Computed values

Formula; Symmetry; Functional; Conventional cell volume (Z = 2) [Å³]; Volume per atom [Å³]
tetragonal AgCu2Ir; I-4m2, No. 119; r²SCAN; 109.3; 13.66